formula; symmetry; system; functional; defect formation energy (no ionic relaxation) [eV]; net moment change [μB]
ordered In₀.₂Al₀.₈Sb; Imm2; neutral In vacancy defect (Vac_In), In-rich chemical potentials; r2SCAN+rVV10; 3.30; 1
Cu₃Ga₂(SeO₃)₆; P2₁/c; neutral O vacancy defect (Vac_O), 4e (0.02, 0.54, 0.25), O-rich environment; r2SCAN; 2.67; 0.0
c-BN; -; neutral B vacancy defect (Vac_B), B-rich chemical potentials; r2SCAN; 8.81; 3
La₂Ag₂O₅; C2/m; neutral O vacancy defect (Vac_O), Wyckoff position 4i (0.41, 0, 0.62), O-rich limit; r2SCAN; 2.10; 0.0
ZnAlPS; R3m; neutral P vacancy defect (Vac_P), P-rich chemical potentials; r2SCAN; 5.21; 1
AlZr3N2; P63/mmc; neutral Zr vacancy, site 2a at 0 0 0, Zr-rich; r2SCAN; 5.05; 0.0